Simulation summary

## Ho(TeO3)Cl in Pnma
r2SCAN results
mean net atomic charge of Ho from Bader analysis: 2.25 e
mean net atomic charge of Te from Bader analysis: 2.39 e
mean net atomic charge of Cl from Bader analysis: -0.78 e
mean net atomic charge of O from Bader analysis: -1.29 e

## CaAuIn4 in Cmcm
r2SCAN results
mean net atomic charge of Ca from Bader analysis: 1.39 e
mean net atomic charge of Au from Bader analysis: -1.29 e
mean net atomic charge of In from Bader analysis: -0.02 e